Calculated properties

Compound & Space group & Method & Lowest zone-center optical phonon frequency (negative if imaginary) [cm^-1] & Average linear CTE at 300 K [ppm/K] & Thermodynamic Grüneisen parameter γth at 300 K & Constant-pressure heat capacity at 300 K [J/(mol K)] & S(298.15 K) [J/(mol K)] \\
\hline
cubic InNi2 & Fd-3m & GGA-PBEsol & 76.47 & 15.10 & 2.362 & 75.66 & 110.55 \\